formula, space group, method, remark, total spin moment [μB/formula unit]
orthorhombic Ba2CoGaO5, No. 46, r²SCAN, another spin order may be lower, 3.44
monoclinic metaboric acid, No. 9, PBE0, -, 0.00
Ca15BeZrO3(SeO3)15, P1, r²SCANh, -, 0.00
orthorhombic Lu7Ni2Te2, No. 44, r²SCAN, -, 0.48
tetragonal Tl2PdBr5Cl, No. 79, r²SCAN+rVV10, -, 0.00
CuGeAsSe, Pca21, HSE, -, 0.00
A15 Nb3Al, Pm-3n, PBE+D3, -, 0.00
cubic HfSn6S8, No. 225, r²SCAN, -, 0.00
monoclinic MgMnS2, No. 8, GGA-PBE, not the ground state, 5.0
monoclinic Ti3Al7Ge2, No. 12, r²SCAN, -, 0.00
tetragonal HfVO4, No. 115, LDA+U, another spin order may be lower, 1.00
tetragonal dicobalt boride, No. 140, DFT-LDA, -, 1.70